Calculated properties

r²SCAN run on B6P (R-3m) finished: vibrational Helmholtz free energy at 50 K = 128 meV per atom, vibrational Helmholtz free energy at 100 K = 128 meV per atom, vibrational Helmholtz free energy at 200 K = 126 meV per atom, vibrational Helmholtz free energy at 298 K = 122 meV per atom, vibrational Helmholtz free energy at 600 K = 85 meV per atom, vibrational Helmholtz free energy at 1000 K = -11 meV per atom
r²SCAN run on α-TeO2 finished: vibrational Helmholtz free energy at 50 K = 59 meV per atom, vibrational Helmholtz free energy at 100 K = 57 meV per atom, vibrational Helmholtz free energy at 200 K = 45 meV per atom, vibrational Helmholtz free energy at 298 K = 24 meV per atom, vibrational Helmholtz free energy at 600 K = -75 meV per atom, vibrational Helmholtz free energy at 1000 K = -263 meV per atom
r²SCAN run on α-Na2S2 (P-62m) finished: vibrational Helmholtz free energy at 50 K = 32 meV per atom, vibrational Helmholtz free energy at 100 K = 29 meV per atom, vibrational Helmholtz free energy at 200 K = 10 meV per atom, vibrational Helmholtz free energy at 298 K = -19 meV per atom, vibrational Helmholtz free energy at 600 K = -151 meV per atom, vibrational Helmholtz free energy at 1000 K = -385 meV per atom
r²SCAN+U run on Na2FeF5 (C2/c) finished: vibrational Helmholtz free energy at 50 K = 48 meV per atom, vibrational Helmholtz free energy at 100 K = 45 meV per atom, vibrational Helmholtz free energy at 200 K = 32 meV per atom, vibrational Helmholtz free energy at 298 K = 10 meV per atom, vibrational Helmholtz free energy at 600 K = -97 meV per atom, vibrational Helmholtz free energy at 1000 K = -298 meV per atom
r²SCAN run on hexagonal FePd5 (No. 189) finished: vibrational Helmholtz free energy at 50 K = 26 meV per atom, vibrational Helmholtz free energy at 100 K = 22 meV per atom, vibrational Helmholtz free energy at 200 K = 2 meV per atom, vibrational Helmholtz free energy at 298 K = -31 meV per atom, vibrational Helmholtz free energy at 600 K = -173 meV per atom, vibrational Helmholtz free energy at 1000 K = -421 meV per atom
r²SCAN run on cubic ZnMnCr4Se8 (No. 216) finished: vibrational Helmholtz free energy at 50 K = 33 meV per atom, vibrational Helmholtz free energy at 100 K = 29 meV per atom, vibrational Helmholtz free energy at 200 K = 12 meV per atom, vibrational Helmholtz free energy at 298 K = -16 meV per atom, vibrational Helmholtz free energy at 600 K = -145 meV per atom, vibrational Helmholtz free energy at 1000 K = -375 meV per atom
r²SCAN+rVV10 run on Sr5Bi3F (I4/mcm) finished: vibrational Helmholtz free energy at 50 K = 18 meV per atom, vibrational Helmholtz free energy at 100 K = 10 meV per atom, vibrational Helmholtz free energy at 200 K = -21 meV per atom, vibrational Helmholtz free energy at 298 K = -63 meV per atom, vibrational Helmholtz free energy at 600 K = -237 meV per atom, vibrational Helmholtz free energy at 1000 K = -528 meV per atom
r²SCAN run on ε-Ag3Sn (Pmmn) finished: vibrational Helmholtz free energy at 50 K = 15 meV per atom, vibrational Helmholtz free energy at 100 K = 7 meV per atom, vibrational Helmholtz free energy at 200 K = -25 meV per atom, vibrational Helmholtz free energy at 298 K = -68 meV per atom, vibrational Helmholtz free energy at 600 K = -247 meV per atom, vibrational Helmholtz free energy at 1000 K = -544 meV per atom